Within hybrid DFT (HSE06), a complex of P on the Si site and C on the N site in beta-Si3N4 (#176) (remark: some electrons of C_N–P_Si(-4) may be the host's own; C_N–P_Si(-4) may not be converged; shallow levels aren't counted) is found to have a lowest stable charge state of -4 e.